{"compound": "PdCoOSe", "space_group": "R3m", "method": "PET-MAD-S 1.6 (machine-learned potential)", "cell volume V (hexagonal axes, 12 atoms) [Å³]": 165.7}
{"compound": "KScPdSn", "space_group": "F-43m", "method": "DFT-r2SCAN", "cell volume V (Z = 4) [Å³]": 339.0}
{"compound": "Al5GaN6", "space_group": "P3m1, trigonal", "method": "DFT-PBEsol", "cell volume V (12 atoms) [Å³]": 127.4}
{"compound": "CsCu5Se3", "space_group": "Pmma, orthorhombic", "method": "DFT-PBEsol", "cell volume V (Z = 2) [Å³]": 357.3, "volume per atom [Å³]": 19.85}
{"compound": "C10H18N2O6Zn2", "space_group": "P2_1/c, monoclinic", "method": "r2SCAN+rVV10", "cell volume V (Z = 2) [Å³]": 601.2, "volume per atom [Å³]": 7.910}
{"compound": "HfPtSSe3", "space_group": "P3m1", "method": "DFT (LDA)", "cell volume V [Å³]": 128.2, "number of formula units Z": 1}
{"compound": "Cd4As2Br3", "space_group": "Pa-3", "method": "vdW-DF3-opt2", "cell volume V (72 atoms) [Å³]": 2041, "volume per atom [Å³]": 28.35}
{"compound": "Cs4Se8Sm3Tm", "space_group": "R-3m, rhombohedral", "method": "r2SCAN+rVV10", "cell volume V (hexagonal axes, Z = 3) [Å³]": 1567}
{"compound": "SiTe4Tl2Zn", "space_group": "I-42m, tetragonal", "method": "BEEF-vdW", "cell volume V (Z = 2) [Å³]": 528.2}
{"compound": "Bi2PbSi", "space_group": "R3m, rhombohedral", "method": "PET-MAD-S 1.6 (machine-learned potential)", "cell volume V (hexagonal axes, Z = 3) [Å³]": 369.5}
{"compound": "Mg3Se2Te", "space_group": "I-4m2, tetragonal", "method": "PET-OMat-S+D3(BJ) (machine-learned potential)", "cell volume V [Å³]": 337.2, "number of atoms in the cell": 12}
{"compound": "Al3InS4", "space_group": "P6_3mc, hexagonal", "method": "r2SCAN+D3(BJ)", "cell volume V [Å³]": 362.8, "number of formula units Z": 2}
{"compound": "Cs4CuGe2O7", "space_group": "P-1, triclinic", "method": "r2SCAN+U", "cell volume V [Å³]": 308.7, "number of formula units Z": 1}
{"compound": "Be2SiO4", "space_group": "I-42d", "method": "DFT-r2SCAN", "cell volume V [Å³]": 227.6, "number of formula units Z": 4, "volume per atom [Å³]": 8.130}
{"compound": "AsCaRb", "space_group": "P4/nmm, tetragonal", "method": "r2SCAN+rVV10", "cell volume V (Z = 2) [Å³]": 206.3, "volume per atom [Å³]": 34.39}
{"compound": "Ga2Ru", "space_group": "Fddd, orthorhombic", "method": "optB88-vdW", "cell volume V [Å³]": 348.0, "number of formula units Z": 8, "volume per atom [Å³]": 14.50}
{"compound": "HfSe4Sn", "space_group": "C2/m, monoclinic", "method": "PET-MAD-S 1.6+D3(BJ) (machine-learned potential)", "cell volume V (24 atoms) [Å³]": 620.4}
{"compound": "HfZr2", "space_group": "P6/mmm, hexagonal", "method": "DFT-r2SCAN", "cell volume V (3 atoms) [Å³]": 67.92, "volume per atom [Å³]": 22.64}
{"compound": "RuSiTh", "space_group": "P4/nmm, tetragonal", "method": "DFT-r2SCAN", "cell volume V (Z = 2) [Å³]": 123.3, "volume per atom [Å³]": 20.55}
{"compound": "rutile MoO2", "space_group": "P42/mnm", "method": "DFT-PBEsol", "remark": "doubtful: the cells may be in different spin or electronic states, so their differences needn't come from the stated change", "cell volume V (Z = 2) [Å³]": 67.29, "volume per atom [Å³]": 11.22}
{"compound": "Ag3Zn2", "space_group": "C2/c, monoclinic", "method": "DFT-r2SCAN", "cell volume V [Å³]": 318.2, "number of formula units Z": 4, "volume per atom [Å³]": 15.91}
{"compound": "GeHf2Si2V", "space_group": "Cmmm, orthorhombic", "method": "r2SCAN+rVV10", "cell volume V [Å³]": 192.8, "number of formula units Z": 2}
{"compound": "IrSb3Th", "space_group": "Pbcm, orthorhombic", "method": "DFT-r2SCAN", "cell volume V (Z = 8) [Å³]": 1002}
{"compound": "Sr2MgAlIn2", "space_group": "Cm", "method": "DFT-r2SCAN", "cell volume V [Å³]": 346.9, "number of atoms in the cell": 12}
{"compound": "NaSe", "space_group": "Amm2, orthorhombic", "method": "DFT-r2SCAN", "cell volume V (24 atoms) [Å³]": 624.7}
{"compound": "InB3As4", "space_group": "P-43m", "method": "RPBE+D3", "cell volume V [Å³]": 139.2, "number of formula units Z": 1}
{"compound": "Bi2Sb2SeTe5", "space_group": "Pm, monoclinic", "method": "PBE+D3(BJ)", "cell volume V [Å³]": 317.6, "number of formula units Z": 1}
{"compound": "RbSc2Se4Tl", "space_group": "P-6m2, hexagonal", "method": "SevenNet-0 (machine-learned potential)", "cell volume V [Å³]": 218.9, "number of formula units Z": 1}
{"compound": "AuCd4Pt3", "space_group": "P4/mmm, tetragonal", "method": "DFT-r2SCAN", "cell volume V [Å³]": 140.5, "number of formula units Z": 1}
{"compound": "HMnO2", "space_group": "Pmn2_1, orthorhombic", "method": "r2SCAN+U", "cell volume V [Å³]": 68.08, "number of formula units Z": 2}
{"compound": "AgAl", "space_group": "P2_13, cubic", "method": "DFT-PBE", "cell volume V [Å³]": 137.6, "number of formula units Z": 4, "volume per atom [Å³]": 17.20}
{"compound": "HfZr3C4", "space_group": "Cmmm", "method": "PET-MAD-S 1.6 (machine-learned potential)", "cell volume V [Å³]": 208.1, "number of atoms in the cell": 16}